PBEsol+DMFT gives monoclinic FeRuP$_{2}$ in #5 a Sommerfeld coefficient of 6.568 mJ/(mol K²).

PBEsol+DMFT predicts that NbAu2 in I4/mmm has a Sommerfeld coefficient of 5.028 mJ/(mol K²).